First-principles data

Crystal	Space group	System	Functional	Remark	Result	experiment
trigonal Ni1 Pd1 Sn2	P-3m1, trigonal	-	PBEsol+DMFT at 600 K with a fixed double counting, paramagnetic	-	paramagnet's gap by DMFT 0.0 eV; mass enhancement by DMFT 1.13; electronic heat capacity coefficient γ by DMFT, per formula unit 5.6 mJ/(mol K²); largest instantaneous local moment along one axis by DMFT 0.97 μB; paramagnet's largest lasting local moment along one axis by DMFT 0.07 μB	-
triclinic ordered SnS1.5Se0.5	P-1, triclinic	-	r²SCAN+D3(BJ)	-	volume 24.1 Å³ per atom	-
cubic Fe4 Mg1 Zr1	F-43m, cubic	-	r²SCAN with spin–orbit coupling	-	orbital moments (spins along a, Zr) -0.020 μB; orbital moments (spins along a, Fe) 0.044 μB	-
Ba6NiAu2	Pnnm	-	r2SCAN	-	states at the Fermi level 0.63 per eV per atom	-
orthorhombic Au2 In1 Sr6	Immm, orthorhombic	-	r2SCAN	-	states at the Fermi level 0.75 per eV per atom	-
C49 TiSi2	Cmcm	(110) surface, 10.2 Å film	HSE06	-	work function 3.30 eV	TiSi2 (Fddd): work function = 4 eV
P-3m1 HfS2(0001) on I-42d AgGaS2(110)	-	-	r²SCAN+rVV10	-	work of separation 0.209 J/m²; shortest distance across 3.27 Å; interface dipole -0.0135 eV	-
monoclinic C6H6AgBF4N4	Pc, monoclinic	-	r²SCAN with spin–orbit coupling	-	valence spin splitting 0.00 meV; conduction spin splitting 0.00 meV	-
monoclinic Au1 Cl1 F2 Rb1	C2/m, monoclinic	-	r2SCAN	doubtful	electron effective mass 5.03 electron masses	-
monoclinic Ge1 Pt5	C2/m, monoclinic	(023) surface plane	r2SCAN	-	adsorption energy of H by r2SCAN -0.51 eV; adsorption energy of CO by r2SCAN -1.921 eV; adsorption energy of H less that of CO by r2SCAN 1.41 eV	-
monoclinic Ca1 La1 Mn1 Nb1 O6	Pc, monoclinic	-	r²SCAN+U	-	Neel temperature 6.9 K; mean field temperature 10 K; Curie Weiss temperature -22 K; magnon bandwidth 1.4 meV; fastest magnon speed 0.96 km/s; slowest magnon speed 0.55 km/s	-
trigonal At1 Bi1 Mg1 O6	P312, trigonal	-	r2SCAN	-	quadrupole coupling size (O) 9.01 MHz; highest NQR line (O) 2.62 MHz	-
C18H28CuN6O10	P-1	-	r²SCAN+rVV10 shifted to the HSE06 gap	-	refractive index at 589 nm (at 15° from b) 1.51; refractive index at 589 nm (at 19° from a) 1.80; refractive index at 589 nm (at 15° from c) 1.91	-
tetragonal Ce4 S10 U1	I4/m, tetragonal	-	r2SCAN	-	electron effective mass 21.00 electron masses	-
orthorhombic Al1 Bi1 Ti6	Amm2, orthorhombic	Ti 2p core-level photoemission, reference: titanium, in space group 194	r2SCAN	-	binding energy from the Fermi level 453.36 eV; binding energy shift -0.44 eV; initial state part of the shift -0.30 eV; screening part of the shift -0.14 eV	-
MnPdSi	P-62m	-	r2SCAN	-	bulk modulus 143 GPa	-
rhombohedral Cl3 I3 S1 Tl8	R-3m, rhombohedral	-	r²SCAN+rVV10	-	electrons per atom (filled shells, Tl 6s) 1.9; band centre from the valence band top (filled shells, Tl 6s) -4.26 eV; electrons per atom (filled shells, Tl 6p) 0.9; electrons per atom (filled shells, S 3p) 4.6; band centre from the valence band top (filled shells, S 3p) -1.59 eV; electrons per atom (filled shells, I 5p) 5.2	-
orthorhombic Ga3 Sc4 Sn1	Pmm2, orthorhombic	-	r2SCAN	-	electrons per atom (filled shells, Sc 3d) 1.8; band centre from the Fermi level (filled shells, Sc 3d) -1.42 eV; electrons per atom (filled shells, Ga 4s) 1.2; band centre from the Fermi level (filled shells, Ga 4s) -6.32 eV; electrons per atom (filled shells, Ga 4p) 2.6; band centre from the Fermi level (filled shells, Ga 4p) -2.21 eV	-
monoclinic Bi1 Sc2 Te6 Tl3	C2/m, monoclinic	-	r²SCAN+rVV10	-	volume 32.4 Å³ per atom	-
trigonal Ca1 O6 Ru2	P-31m, trigonal	at 300 K	r2SCAN	-	lattice thermal conductivity (a) 10 W/(m K); lattice thermal conductivity (b) 10 W/(m K); lattice thermal conductivity (c) 4.7 W/(m K)	-
Zr2MoB6	P6/mmm	(10-10) surface, 13.9 Å film	SG4	-	work function 4.03 eV	-
triclinic Li5 O8 Rh3	P-1, triclinic	-	r2SCAN	-	energy above hull 0.0 meV/atom; cohesive energy 4.49 eV/atom; density 5.40 g/cm³	-
tetragonal Ni1 Ru1 Sb2 Ti2	I-42d, tetragonal	-	r2SCAN	-	elastic constant (C11) 242 GPa; elastic constant (C12) 103 GPa; elastic constant (C13) 102 GPa; elastic constant (C33) 239 GPa; elastic constant (C44) 69.3 GPa; elastic constant (C66) 68.3 GPa	-
tetragonal Sn1 Y1 Zr1	P4/nmm, tetragonal	-	r2SCAN	-	nearest neighbours (Zr–Sn) 3.10 Å; nearest neighbours (Zr–Zr) 3.10 Å; nearest neighbours (Y–Sn) 3.15 Å	-